## Ga$_2$Te$_5$ (space group I4/m)
a learned potential, on slabs that it relaxed and DFT didn't results
area-weighted surface energy of the Wulff shape (MLIP-relaxed slabs, no DFT relaxation): 0.39 J/m²
surface area share of the dominant form in the equilibrium morphology (slabs relaxed by ML potential, not DFT): 24 %
equilibrium crystal shape (ECS) flatness (slabs relaxed by ML potential, not DFT): 1
elongation of the Wulff construction from slabs optimized with a machine learning interatomic potential but not with DFT: 1.53
Wulff shape sphericity (MLIP-relaxed slabs, no DFT relaxation): 0.94

## MnNi$_3$Ga (space group C2/c), face: (1 5 -1)
a learned potential, on slabs that it relaxed and DFT didn't results
area-weighted surface energy of the Wulff shape (MLIP-relaxed slabs, no DFT relaxation): 2.06 J/m²
surface area share of the dominant form in the equilibrium morphology (slabs relaxed by ML potential, not DFT): 26 %
equilibrium crystal shape (ECS) flatness (slabs relaxed by ML potential, not DFT): 1.01
elongation of the Wulff construction from slabs optimized with a machine learning interatomic potential but not with DFT: 1.004
Wulff shape sphericity (MLIP-relaxed slabs, no DFT relaxation): 0.95
area fraction of {15−1} facets in the Wulff shape (MLIP-relaxed slabs, no DFT relaxation): 26 %